Computed values

## monoclinic WSiI2Cl5 in P2_1/m
r²SCAN+U+rVV10 results
energetic preference for ferromagnetism over the lowest-lying alternative ordering: -165 meV per magnetic atom

## cubic WF3 in Pm-3m
r²SCAN+U results
energetic preference for ferromagnetism over the lowest-lying alternative ordering: -110 meV per magnetic atom

## monoclinic KNiSnO4 in C2/m
r²SCAN results
energetic preference for ferromagnetism over the lowest-lying alternative ordering: -1 meV per magnetic atom